Q: What does PET-MAD-S 1.6+D3(BJ) (machine-learned potential) give for Cd5Hg3S8 [P3m1] (-3% biaxial strain in the (0001) plane)?
A: The frequency of the lowest Γ-point optical mode (negative values denote imaginary frequencies) is 13.90 cm⁻¹.

Q: What does DFT (PBEsol) give for caesium nitrate [R3m]?
A: The frequency of the lowest Γ-point optical mode (negative values denote imaginary frequencies) is 86.54 cm⁻¹, the one-third of the trace of the high-frequency dielectric tensor is 2.256, the polarization-averaged long-wavelength refractive index is 1.502 and the optical birefringence (extraordinary minus ordinary) is -0.185.
When CsNO3 (hexagonal, P31) is measured, the refractive index is 1.55.